crystal & space group & system & functional & remark & result & expt. \\
\hline
Ru2SeS3 & P21 & - & DFT (r2SCAN) & - & field gradient Vzz (Se) 34.4 ×10²¹ V/m²; field gradient's asymmetry (Se) 0.01 & - \\
ULi4O5 & I4/m & - & DFT (r2SCAN) & - & mean Bader charge (Li) 0.90 e; mean Bader charge (U) 2.91 e; mean Bader charge (O) -1.30 e & - \\
ordered Hf0.5Zr0.5O2 & Pc & Al_{Zr}–Ta_{Hf} center, an ordered alloy & PBE0 & some electrons of Al_Zr–Ta_Hf(-5) may be the host's own; Al_Zr–Ta_Hf(-5) may not be converged; some electrons of Ta_Hf(-4) may be the host's own & binding energy (positive if they attract) (Al_Zr(-1) + Ta_Hf(-4) → Al_Zr–Ta_Hf(-5)) -0.23 eV & - \\
high-pressure uranium trioxide (100) surface & - & 7.8 Å film & hybrid DFT (HSE06) & - & calculated band gap 3.70 eV & bulk UO3 (phase not stated): band gap = 2.3 eV \\
PtF4 (platinum tetrafluoride) & Fdd2 & - & DFT (r2SCAN) & - & largest Pockels coefficient 4.20 pm/V; largest n3r 29.1 pm/V; largest n3r over the permittivity along the field 8.17 pm/V & - \\
Al4In3SbAs6 & Cm & - & DFT (PBEsol) & - & longitudinal speed of sound in a polycrystal 4.689 km/s; transverse speed of sound in a polycrystal 2.592 km/s; elastic Debye temperature 291.3 K & - \\
MgThAsN & R-3m & - & DFT (r2SCAN) & - & quadrupole coupling size (Mg) 4.52 MHz; highest NQR line (Mg) 1.36 MHz; field gradient Vzz (As) 4.84 ×10²¹ V/m²; field gradient's asymmetry (As) 0.00; quadrupole coupling size (As) 36.4 MHz; highest NQR line (As) 18.2 MHz & - \\
Ga2IrRu & Fm-3m & - & DFT (r2SCAN) & metallic, and in good metals electrons carry most of the heat & bulk over shear modulus 2.13; longitudinal sound speed 5.43 km/s; transverse sound speed 2.92 km/s; mean sound speed 3.26 km/s; Debye temperature 406 K; minimum lattice thermal conductivity 1.1 W/(m K) & - \\
W3NbCN3 & Amm2 & - & MACE-MPA-0 (machine-learned potential) & - & lowest optical phonon at the zone centre (negative if imaginary) 104.8 cm⁻¹ & - \\
In4Sb3Se (100) surface & I4/mmm & - & r²SCAN+rVV10 & - & work function 4.47 eV & - \\
HfTiSe4 & P2/m & at 2 GPa & r²SCAN+D3(BJ)+SOC & - & density of states within about 0.2 eV of the Fermi level 0.157 states/eV per atom & - \\
gamma-InSe & R3m & - & PET-OMAD-S+D3(BJ) (machine-learned potential) & - & volume 27.3 Å³ per atom & - \\